DFT results

Calculations on ZrSn3Te8 (Cm, No. 8) with LDA (remark: doubtful: it includes the strain energy of another functional's geometry) yield a formation enthalpy of -0.26 eV atom⁻¹.
With r2SCAN+rVV10, we obtain for KMgRuCl6 (P312, No. 149) a formation enthalpy of -1.61 eV atom⁻¹.
With r2SCAN+rVV10, we obtain for AlZrMoS5 (R3m, No. 160) a formation enthalpy of -1.33 eV atom⁻¹.
With PET-MAD-S 1.6 (machine-learned potential), we obtain for Sc4MoAl3 (I4/mmm, No. 139) a formation enthalpy of -0.40 eV atom⁻¹.